r²SCAN run on monoclinic O6 Ra3 Tc1 (C2/m) finished: average Bader volume of Ra = 27.2 Å³, average Bader volume of Tc = 9.0 Å³, average Bader volume of O = 14.7 Å³
G0W0+BSE run on monoclinic H2 N1 Na1 (P21/m) finished: binding energy E_b of the lowest-energy direct exciton = 0.852 eV, E_opt (first bright exciton) = 4.387 eV, real part of the complex refractive index at 589 nm with excitonic effects = 1.686
r²SCAN run on Mn2Si (P-62m) finished: reflectivity at 450 nm = 49 %, reflectivity at 550 nm = 52 %, reflectivity at 633 nm = 55 %, reflectivity at 650 nm = 55 %
r2SCAN+rVV10 run on monoclinic As3 K3 Sn1 (Cm) finished: solar energy absorption of an opaque layer = 74 %, daylight transmittance of a 10 nm film = 57 %, spectral width of the indefinite-permittivity range = 0.00 eV, average interband contribution to Im(ε) in the 800–2500 nm range = 1.8